DFT results

crystal	symmetry	system	theory	result
Sr2Zr7O16	R-3	interstitial Br	the study of a defect (r²SCAN, against HSE06's band edges, with one trapped carrier's self-interaction removed)	ΔH_f of the defect at E_F = E_VBM + E_g/2 in its most favorable growth limit 4.53 eV; interstitial E_f at E_F = E_g/2 (elemental chemical potential) 3.45 eV
MoO(AsO4)	P4/n	-	r²SCAN+U+rVV10	density of states effective mass for electrons 11 m_0; N_C (300 K) 8.6e+20 per cm³; ΔE to next CB (same spin) 0.00 eV; effective mass (holes) 9.1 m_0; hole DOS effective mass 13 m_0; effective valence band density of states (300 K) 1.1e+21 per cm³
Ti3O3N2	#36	-	r²SCAN	shear modulus 89.4 GPa; E 233 GPa; Poisson's ratio ν 0.30; mass per unit volume 3.97 g/cm3; bulk modulus under hydrostatic loading 197 GPa; universal elastic anisotropy index 0.37
CuBiSrS3	#62	-	r²SCAN shifted to the HSE06 gap+SOC	n_a(589 nm) 3.58; refractive index for 589 nm light polarised parallel to the b-axis 3.31; refractive index n_c at 589 nm 3.67
(131) Sn5MnSe6 surface	#12	top layer Se, then MnSn5Se4	r²SCAN+rVV10	scalar surface stress ½ Tr f (positive if tensile) 0.1 N/m
PdMg3	#63	-	r²SCAN	reflectivity at 450 nm 80 %; reflectivity at 550 nm 84 %; reflectivity at 633 nm 82 %; reflectivity at 650 nm 82 %
Al6YCa	#25	-	r²SCAN	V/N 20 Å^3/atom
WCu7Sr16O28	#1	-	r²SCAN+U	formation enthalpy -2.3 eV per atom
Bi2GeTe4(0001) on top of Ar(111)	-	-	r²SCAN+rVV10 with HSE06 band edges	band offset VBM(Bi2GeTe4) − VBM(Ar) 5.93 eV
inverse perovskite SnCa3O	-	+1.5% biaxial strain in the (111) plane	HSE	wavenumber of the lowest-lying optical phonon at the Brillouin zone centre (negative if imaginary) 105.1 cm-1
NiAs(10-10) deposited on Sb(0001)	-	-	r²SCAN+rVV10	work per unit area to separate the interface into two free surfaces 0.67 J/m^2; shortest interatomic distance across the interface 2.74 angstrom; contact potential difference V_CPD 0.78 eV
SnTiO4	#65	-	r²SCAN, harmonic	r2SCAN wavenumber of the lowest Γ-point optical phonon (negative when imaginary) -104 cm-1; ω_max(Γ) (r2SCAN, no LO-TO splitting) 785 cm-1; softest cell-doubling zone-boundary phonon in r2SCAN (imaginary frequencies given as negative) -93 cm-1; largest imaginary phonon frequency (r2SCAN, given as negative, 0 if none) -104 cm-1; maximum phonon energy ħω_max (r²SCAN) 810 cm-1
Zn4P6N12Se	#217	n-type conduction	HSE06+SOC	peak τ-scaled power factor σS²/τ at room temperature under the constraint abs(S) ≥ 100 μV K⁻¹ 3.9 ×10¹⁰ W/(m K² s); peak τ-scaled power factor σS²/τ at 600 K under the constraint abs(S) ≥ 100 μV K⁻¹ 20 ×10¹⁰ W/(m K² s)
CuSbAs2	#122	-	r²SCAN	incompressibility 67 GPa
ScNaS2	#166	valence-band holes	HSE06+SOC	(PF/τ)_max (300 K) 11 ×10¹⁰ W/(m K² s); (PF/τ)_max (600 K) 28 ×10¹⁰ W/(m K² s); (PF/τ)_max (900 K) 47 ×10¹⁰ W/(m K² s)
Li13P4N10Cl3	#225	-	r²SCAN	elastic stiffness constant C11 182 GPa; elastic stiffness constant C12 17.9 GPa; elastic stiffness constant C44 24.9 GPa